Simulation summary

* orthorhombic Fe4Co5Ni in Cmmm, #65: PBEsol cell volume V (Z = 2) 218.9 Å³
* tetragonal LaCuOS in P4/nmm, #129: r²SCAN unit cell volume 135.9 Å³, number of formula units Z 2
* MgHg3O4 in P-4m2: PET-OMAD-S (machine-learned potential) unit cell volume (8 atoms) 126.8 Å³, volume per atom 15.85 Å³
* monoclinic LiSnMoF6 in Cm, #8: r²SCAN unit cell volume 267.3 Å³, number of formula units Z 2
* cubic AgCu2Sn in F-43m, #216: r²SCAN conventional cell volume 253.9 Å³, number of formula units Z 4
* monoclinic TlAg2ReBr8 in P2/m, #10: r²SCAN+rVV10 cell volume 340.7 Å³, number of atoms in the cell 12
* orthorhombic SrCuO2 in Cmcm, #63: vdW-DF-cx conventional cell volume 225.9 Å³, number of formula units Z 4, volume per atom 14.12 Å³
* rhombohedral Ga5N3Sb2 in R3m, #160: PET-OMat-S (machine-learned potential) volume of the conventional unit cell (hexagonal axes, 30 atoms) 526.3 Å³, volume per atom 17.54 Å³